Simulation summary

DFT (r2SCAN) predicts that tetragonal hafnium silicon selenide [P4/nmm, tetragonal] has a bulk modulus of 50 GPa.
r2SCAN+rVV10 shifted to the HSE06 gap gives monoclinic OsBr2Cl6 [P2_1/c, monoclinic] a refractive index at long wavelengths of 2.38, an electronic permittivity of 5.67, a refractive index at 589 nm of 2.50, a birefringence at long wavelengths of 0.645, a birefringence at 589 nm of 0.421 and an onset of direct absorption at 1 per μm of 1.78 eV.
hybrid DFT (HSE06) gives monoclinic Na3PdAs3 [C2/m, monoclinic] a calculated band gap of 0.00 eV.
r2SCAN+rVV10 with HSE06 band edges predicts that monolayer WSe2 on Mg(10-10) (remark: this method failed a lab check: a barrier's change between two contacts, against spectra) has an electron barrier of 0.513 eV and a hole barrier of 1.236 eV.